Calculated properties

Q: What does r2SCAN meta-GGA give for Fe9S8 in Fm-3m?
A: The net spin moment is 0.00 μB/atom.